First-principles data

1. Fe1 O10 P2 Ti2 (No. 14): HSE06 calculated smallest direct band-gap energy Eg,dir 2.67 eV
2. Hf3TiSi4 (Pm), (001) surface, ending in half a plane of Si over Si and Hf and, on the other side, ending in half a plane of Si over Hf, Hf, Si and Si: r2SCAN average surface energy of the two slab faces 2.46 J/m², mean direction-averaged surface stress (tensile positive) 2.3 N/m
3. Pd1 Ti5 (No. 65), (100) facet, thickness t = 4.4 Å: SG4 WF 3.96 eV
4. ZrGe (Pnma), Ga substituting for Ge, 1 in 16: PBEsol N(E) within ~0.4 eV of EF 0.335 states/eV per atom
5. Cu2 Ni1 Zn1 (No. 25): r2SCAN bulk modulus B0 165 GPa
6. Mg4MnS5 (C2/m): r2SCAN energy above the convex hull 15 meV/atom, cohesive energy 4.03 eV/atom, D_calc 2.95 g/cc
7. Au2HfCl2Br4 (C2/m), on the lattice of Tl2HfCl2Br4: r2SCAN softest optical mode frequency at q = 0 (negative if unstable) -75.49 cm⁻¹, average electronic part of the relative permittivity 4.474, long-wavelength index of refraction (isotropic average) 2.115
8. Au1 Ni2 Sc8 (No. 12): r2SCAN V/N 20.8 Å3/atom
9. CrPSe3S (C2/m): r2SCAN+rVV10 Néel transition temperature 68 K, mean-field transition temperature TMF 165 K, Curie–Weiss temperature 165 K, magnon bandwidth 60 meV
10. Ba2 Ge1 Li2 S2 Sb1 (No. 115): r2SCAN, for the best-conducting or the mean polarisation (remark: above a zero of ε1 at 2.92 eV that is too damped to count) lowest plasmon energy for the electric field along the most conductive direction or averaged over directions 11.71 eV
11. Ge1 O8 Sn3 (No. 71), 600 K: r2SCAN cubic-to-harmonic force ratio in percent at classical thermal displacements 18, four-phonon share of heat-carrying phonon scattering in per cent 7, wave-like tunneling share of κL in percent 5
12. La4 Sc3 Se8 Y1 (No. 166): r2SCAN wavelength of the reflectance dip 420 nm, reflectance at the dip minimum 9 %
13. Al1 F6 Mo1 (No. 14): r2SCAN+U+rVV10 V/N 12.2 Å3/atom
14. Ca1 O6 Te1 Ti1 (No. 149): r2SCAN energy above the convex hull 0.0 meV/atom, cohesive energy 5.34 eV/atom, D_calc 4.48 g/cc, formation enthalpy with spin-orbit coupling -2.436 eV/atom
15. Dy1 Li3 S6 Y2 (No. 12): r2SCAN (remark: 4f levels left out) energy above the convex hull 0.0 meV/atom, D_calc 3.75 g/cc
16. TaPt2 (Immm), +1.2% shear strain between [100] and [010]: r2SCAN softest optical mode frequency at q = 0 (negative if unstable) 106.8 cm⁻¹
17. Cu2 Mg1 O4 (No. 88), electron self-trapping: r2SCAN (remark: no self-trapped carrier was found) EST 0.00 eV
18. ScI3 (R-3), -3% biaxial strain in the (0001) plane: r2SCAN+D3(BJ) ε⊥ (normal to the (0001) plane) 1.183 %
19. Ce2 Fe1 Ir3 Si4 (No. 115): r2SCAN shortest Fe–Si distance 2.36 Å, shortest Ir–Si distance 2.36 Å, shortest Ce–Si distance 3.15 Å
20. Cr1 O6 Pa1 Ta1 (No. 15): HSE06 largest unsigned sphere-projected magnetic moment among chromium sites 3.17 μB
21. Ag2Ge2Sb2Se5S (Pc): r2SCAN V/N 25.4 Å3/atom
22. Cd1 Ga1 S1 Sb1 (No. 160): AMSET without the carriers' screening of phonons (r2SCAN's bands fitted to HSE06's, with spin-orbit coupling) μh (AMSET, 600 K) 128 cm²/Vs, peak thermoelectric power factor (PF) for holes calculated with AMSET at 600 K 9.1 μW/(cm K²), S (AMSET, p = 10¹⁹ cm⁻³, T = 600 K) 248 μV/K, p-type zT_max at 600 K for an assumed κ_lat 0.42, second-best-axis μp at 600 K computed with AMSET 187 cm²/Vs, polar optical phonon scattering rate of holes in the pure crystal at 600 K 52.3 per ps
23. F5 Sr1 Tl1 (No. 15): r2SCAN mean Tl on-site force constant 269 N/m, mean Sr on-site force constant 104 N/m, mean F on-site force constant 90 N/m
24. C15 LaAl2, (111) facet, outermost layer half a plane of Al, subsurface La: r2SCAN direction-averaged surface stress (tensile positive) 2.1 N/m
25. Mg3 O24 P6 V4 (No. 2): r2SCAN+U largest local spin moment inside an integration sphere 1.51 μB
26. Ba1 I1 O6 Sc1 (No. 149): r2SCAN calculated Eg 3.17 eV
27. Ge2 Te4 Zr5 (No. 166): r2SCAN+D4 modulus of rigidity 33 GPa, Young's modulus E 83 GPa
28. V2RhPt9 (P4/mmm): r2SCAN average Bader volume per V atom 9.1 Å^3, average Bader volume per Rh atom 13.7 Å^3, average Bader volume per Pt atom 16.2 Å^3
29. MgSi0.375Ge0.625N2 (No. 33), random substitutional alloy: HSE06 calculated Eg 4.75 eV
30. Hf2 Mn1 Rh1 (No. 123): r2SCAN electronic density of states at the Fermi level N(EF) 0.31 per eV per atom
31. Mn3 Ni1 Rh4 (No. 47): r2SCAN average Bader volume per Mn atom 10.3 Å^3, average Bader volume per Ni atom 11.0 Å^3, average Bader volume per Rh atom 16.1 Å^3
32. Au1 Ce1 N1 (No. 129): r2SCAN N 2p electron count per atom (filled states) 3.6, N 2p-band center vs. VBM (occupied states) -2.55 eV